Simulation summary

Task: estimate the r²SCAN result for Ca7Ag24BeF48 (Cm, No. 8).
Answer: calculated band gap 0.12 eV

Q: What does r2SCAN+rVV10 give for NaInNpS4 (Imma, No. 74)?
A: The electron mass (along b) is 3.4 m_e and the electron mass (along c) is 43 m_e.